When a beryllium vacancy in BeGeAs2 (I-42d, no. 122) is calculated with r2SCAN with HSE06 band edges (remark: further charges may be stable), the zero-phonon line (ZPL) for electron capture at q = -1 is 0.70 eV, the reorganisation energy λ for electron capture by a centre of charge -1 is 0.19 eV, the mean phonon energy of the q → q − 1 electron-capture transition with q = -1 is 34 meV, the lower bound on the electron–phonon coupling strength (Huang–Rhys S) for electron capture at defect charge -1 is 5.5, the classical electron capture barrier for charge state -1 is 0.35 eV and the emission maximum assuming radiative electron capture by a center of charge -1 is 0.52 eV. When zirconium incorporated on the yttrium sublattice in AgYBaTe3 (Cmcm, no. 63) is calculated with r2SCAN+rVV10 with HSE06 band edges (remark: further charges may be stable), the E_ZPL (hole capture, initial charge 0) is 0.84 eV, the Franck-Condon shift dFC for capture of a hole by a center of charge 0 is 0.21 eV, the mean energy of the phonons coupled to hole capture by a centre of charge 0 is 15 meV, the Huang–Rhys factor S (lower bound, hole capture, q = 0) is 14.2, the classical NMP hole-capture barrier (initial charge state 0) is 0.48 eV and the peak emission energy Eem for hole capture at charge 0 (if radiative) is 0.64 eV. When antisite indium on the copper sublattice in GaInCu2O4 (P-3m1, no. 164) is calculated with r2SCAN with HSE06 band edges (remark: further charges may be stable), the zero-phonon line (ZPL) for electron capture at q = +2 is 1.21 eV, the reorganisation energy λ for electron capture by a centre of charge +2 is 0.28 eV, the mean phonon energy of the q → q − 1 electron-capture transition with q = +2 is 63 meV, the lower bound on the electron–phonon coupling strength (Huang–Rhys S) for electron capture at defect charge +2 is 4.4 and the emission maximum assuming radiative electron capture by a center of charge +2 is 0.92 eV. When nitrogen incorporated on the selenium sublattice in CdMg2SeS2 (Cmc21, no. 36) is calculated with r2SCAN+rVV10 with HSE06 band edges, the zero-phonon line (ZPL) for electron capture at q = 0 is 2.45 eV, the reorganisation energy λ for electron capture by a centre of charge 0 is 0.70 eV, the mean phonon energy of the q → q − 1 electron-capture transition with q = 0 is 33 meV, the lower bound on the electron–phonon coupling strength (Huang–Rhys S) for electron capture at defect charge 0 is 21.0, the classical electron capture barrier for charge state 0 is 1.10 eV and the emission maximum assuming radiative electron capture by a center of charge 0 is 1.75 eV. We ran r2SCAN with HSE06 band edges on a phosphorus interstitial in chalcopyrite BeGeP2 and found that its E_ZPL (hole capture, initial charge 0) is 0.92 eV and its Franck-Condon shift dFC for capture of a hole by a center of charge 0 is 0.74 eV. When antisite hafnium on the arsenic sublattice in HfAs2O7 (hafnium pyroarsenate) (P21/c, no. 14) (4e site (0.28, 0.69, 0.57)) is calculated with r2SCAN with HSE06 band edges, the zero-phonon line (ZPL) for electron capture at q = 0 is 4.46 eV, the reorganisation energy λ for electron capture by a centre of charge 0 is 1.38 eV, the mean phonon energy of the q → q − 1 electron-capture transition with q = 0 is 57 meV, the lower bound on the electron–phonon coupling strength (Huang–Rhys S) for electron capture at defect charge 0 is 24.2, the classical electron capture barrier for charge state 0 is 1.71 eV and the emission maximum assuming radiative electron capture by a center of charge 0 is 3.07 eV. When strontium incorporated on the hafnium sublattice in monoclinic hafnium(IV) oxide (P21/c, no. 14) is calculated with r2SCAN with HSE06 band edges (remark: further charges may be stable), the zero-phonon line (ZPL) for electron capture at q = -1 is 4.29 eV, the reorganisation energy λ for electron capture by a centre of charge -1 is 1.33 eV, the mean phonon energy of the q → q − 1 electron-capture transition with q = -1 is 64 meV, the lower bound on the electron–phonon coupling strength (Huang–Rhys S) for electron capture at defect charge -1 is 20.7, the classical electron capture barrier for charge state -1 is 1.64 eV and the emission maximum assuming radiative electron capture by a center of charge -1 is 2.96 eV. When Se on P's site in MnP4 (Cc) (site 4a at 0.2 0.25 0.44) is calculated with r2SCAN with HSE06 band edges (remark: further charges may be stable), the E_ZPL (hole capture, initial charge 0) is 1.15 eV, the Franck-Condon shift dFC for capture of a hole by a center of charge 0 is 0.27 eV, the mean energy of the phonons coupled to hole capture by a centre of charge 0 is 39 meV, the Huang–Rhys factor S (lower bound, hole capture, q = 0) is 6.9, the classical NMP hole-capture barrier (initial charge state 0) is 0.73 eV and the peak emission energy Eem for hole capture at charge 0 (if radiative) is 0.89 eV.